DFT results

[r²SCAN+rVV10] K2Ba2US6 (C2/m): energy above hull = 104 meV/atom, cohesive energy = 4.61 eV/atom, density = 3.69 g/cm³, formation energy with spin-orbit coupling = -1.826 eV/atom
[HSE06] Zr2Co2Ni (Immm) (remark: doubtful: it relaxed to a cell whose proportions differ from the given one's by over 8%): calculated band gap = 0.0 eV
[r²SCAN+rVV10] La6SnGe2Te3 (C2/m): mean Bader charge (La) = 1.56 e, mean Bader charge (Sn) = -1.71 e, mean Bader charge (Ge) = -1.87 e, mean Bader charge (Te) = -1.31 e
[r²SCAN] Li2BiPuS4 (P2/m): electrons per atom (filled shells, Bi 6s) = 2.0, band centre from the valence band top (filled shells, Bi 6s) = -10.32 eV, electrons per atom (filled shells, Bi 6p) = 2.1, electrons per atom (filled shells, Pu 6d) = 2.1, electrons per atom (filled shells, Pu 5f) = 5.3, band centre from the valence band top (filled shells, Pu 5f) = -0.55 eV
[SevenNet-l3i5 (machine-learned potential)] CdAlAsTe (R3m): volume = 29 Å³/atom
[r²SCAN] RbSb (P212121), (001) surface, 19.1 Å film: surface ionization energy = 2.2 eV
[r²SCAN] Sr2ZnGa7 (P-4m2): interband ε2 (0.5 eV) = 45, interband ε2 (0.75 eV) = 24, interband ε2 (1 eV) = 18, interband ε2 (1.25 eV) = 18, interband ε2 (1.5 eV) = 21, interband ε2 (2 eV) = 31
[r²SCAN] Sr4MoO6 (R-3c): largest atomic moment = 1.00 μB, magnetisation = 0.00 T, lead of parallel spins over the best other order = -17 meV per magnetic atom
[r²SCAN+rVV10] GeP2S6 (R3): energy above hull = 14 meV/atom, cohesive energy = 3.55 eV/atom, density = 2.84 g/cm³
[HSE06] La2AuCu, (110) film, about 8 Å thick (on the ordered crystal's own axes), with Hg for the outermost Au (remark: doubtful: this k-mesh is coarse for a metal): work function = 3.1 eV
[r²SCAN] CaZnPb (P6_3/mmc): resistivity times mean free path along worst axis = 361 ×10⁻¹⁶ Ω m²
[SOGGA] SrAgI3Br3 (P1): density of states within about 0.4 eV of the Fermi level = 0.337 states/eV per atom
[r²SCAN shifted to the HSE06 gap] CaCu2O2 (I41/amd): refractive index at 589 nm (across c) = 2.50, refractive index at 589 nm (along c) = 2.37
[r²SCAN] baddeleyite (ZrO2), Si_Zr–F_i pair (remark: Si_Zr–F_i(+1) can rearrange into a lower defect; Si_Zr–F_i can rearrange into a lower defect; the host may rearrange around Si_Zr–F_i(+1); the host may rearrange around F_i(0); F_i can rearrange into a lower defect): binding energy (positive if they attract) (Si_Zr(+1) + F_i(0) → Si_Zr–F_i(+1)) = 0.29 eV
[HSE06] CaSnCl4 (C2/m): formation energy = -1.8 eV/atom
[r²SCAN] La3Ir3Si (C2/m): mean interband ε2 from 800 to 2500 nm = 36
[HSE06] Sr3Bi2Se6 (R-3m): calculated band gap = 1.2 eV
[r²SCAN] LaMnCoSi2 (I-4m2): nearest neighbours (Co–Si) = 2.41 Å, nearest neighbours (Mn–Si) = 2.41 Å, nearest neighbours (La–Si) = 3.17 Å
[r²SCAN with spin–orbit coupling] Sr2InGaS5 (Cmc21), holes: Seebeck coefficient at 900 K (doping 1e+18 per cm³) = 789 μV/K, Seebeck coefficient at 900 K (doping 1e+19 per cm³) = 591 μV/K, Seebeck coefficient at 900 K (doping 1e+20 per cm³) = 394 μV/K, Seebeck coefficient at 900 K (doping 1e+21 per cm³) = 207 μV/K
[rev-vdW-DF2] Sn4P3 (R-3m): density = 5.72 g/cm³, energy above competing phases = -10 meV/atom, states at Fermi level = 0.27 per eV per atom [experiment: density 5.87 g/cm³ (As3Sn4 type, X-ray diffraction)]
[PBEsol] CuPdZnGa (F-43m): lowest optical phonon at the zone centre (negative if imaginary) = 122.4 cm⁻¹
[optPBE-vdW] Ba2Rh (Fm-3m), on the lattice of Sr2Rh: density of states within about 0.2 eV of the Fermi level = 0.783 states/eV per atom, mean Fermi velocity = 4.075 10⁵ m/s
[r²SCAN] NiRuZnGe (F-43m): absorption of a small sphere in water (400 to 700 nm) = 17 μm²/μm³, absorption of a small sphere in water (700 to 1350 nm) = 6.7 μm²/μm³
[HSE06] RbKS2 (P-62m): calculated band gap = 2.6 eV
[r²SCAN] cubic Laves phase NpOs2(100) slab, outermost layer Np, subsurface 2 Os: work function = 3.3 eV
[HSE06] NbW (Cmmm) (remark: doubtful: it includes the strain energy of another functional's geometry): formation energy = 0.0 eV/atom
[r²SCAN] Cs2NaErF6 (Fm-3m): strongest infrared line = 166 cm-1, strongest infrared line's intensity = 768 km/mol, total infrared intensity = 1849 km/mol, highest polar longitudinal frequency = 432 cm-1
[r²SCAN] YMgAlGe2 (P3m1): phonon energy below which half of the resistivity at 77 K lies = 17 meV
[r²SCAN] SrTi(BO3)2(10-14) slab (R-3), outermost layer O, subsurface O and B, from the bulk band edges: surface ionization energy = 7.1 eV
[MACE-MPA-0 (machine-learned potential)] CuGeAsS (R3m): volume = 21 Å³/atom
[HSE06] RhPtGe (F-43m), Pd substituting for Rh, 1 in 8: density of states within about 0.4 eV of the Fermi level = 0.255 states/eV per atom
[r²SCAN] thiospinel MnSc2S4(110) slab, outermost layer a half-occupied layer of S, subsurface a half-occupied layer of Sc, a half-occupied layer of S and MnScS2, from the bulk band edges: surface ionization energy = 6.2 eV